Simulation summary

[r2SCAN with HSE06 band edges] CuSCN [No. 186], v(S) center, assuming phase equilibrium with the bulk decomposition products: energy of formation for net charge 0 with the electron chemical potential at the VBM = 0.80 eV
[r2SCAN+rVV10 with HSE06 band edges] ordered Mg0.5Zn0.5Se [No. 31], Pr(Zn) center, at the allowed chemical potentials that minimize its formation energy: energy of formation for net charge +1 with the electron chemical potential at the VBM = -0.10 eV, energy of formation for net charge 0 with the electron chemical potential at the VBM = 2.84 eV, energy of formation for net charge -1 with the electron chemical potential at the VBM = 5.96 eV
[r2SCAN with HSE06 band edges] Mg4TiN4 [No. 2], N(i) center, at the allowed chemical potentials that minimize its formation energy (remark: further charges may be stable): energy of formation for net charge +1 with the electron chemical potential at the VBM = 1.72 eV, energy of formation for net charge 0 with the electron chemical potential at the VBM = 2.84 eV, energy of formation for net charge -1 with the electron chemical potential at the VBM = 4.76 eV, energy of formation for net charge -2 with the electron chemical potential at the VBM = 7.60 eV
[r2SCAN with HSE06 band edges] CaCN2 [No. 166], Dy(Ca) center, at the allowed chemical potentials that minimize its formation energy (remark: further charges may be stable): energy of formation for net charge +1 with the electron chemical potential at the VBM = -2.00 eV, energy of formation for net charge -1 with the electron chemical potential at the VBM = 5.99 eV
[r2SCAN+rVV10 with HSE06 band edges] AsSe2 [C2], Sb on Se's site, site 4c at 0.03 0.28 0.93, in the growth that favours it most: energy of formation for net charge +1 with the electron chemical potential at the VBM = 0.91 eV, energy of formation for net charge 0 with the electron chemical potential at the VBM = 1.36 eV, energy of formation for net charge -1 with the electron chemical potential at the VBM = 2.04 eV
[r2SCAN+rVV10 with HSE06 band edges] NbS3 [P21/c], P on S's site, site 4e at 0.13 0.07 0.92, in the growth that favours it most: energy of formation for net charge +1 with the electron chemical potential at the VBM = 0.67 eV, energy of formation for net charge 0 with the electron chemical potential at the VBM = 1.18 eV, energy of formation for net charge -1 with the electron chemical potential at the VBM = 2.11 eV
[r2SCAN+rVV10 with HSE06 band edges] BaMg2Bi2 [No. 164], Mg(i) center, at the allowed chemical potentials that minimize its formation energy (remark: further charges may be stable): energy of formation for net charge +2 with the electron chemical potential at the VBM = -0.38 eV, energy of formation for net charge +1 with the electron chemical potential at the VBM = 0.32 eV, energy of formation for net charge 0 with the electron chemical potential at the VBM = 1.28 eV
[r2SCAN+rVV10 with HSE06 band edges] ordered Hg0.25Cd0.75Te [No. 115], La(Hg) center, at the allowed chemical potentials that minimize its formation energy: energy of formation for net charge +1 with the electron chemical potential at the VBM = 0.80 eV, energy of formation for net charge 0 with the electron chemical potential at the VBM = 1.91 eV, energy of formation for net charge -1 with the electron chemical potential at the VBM = 3.62 eV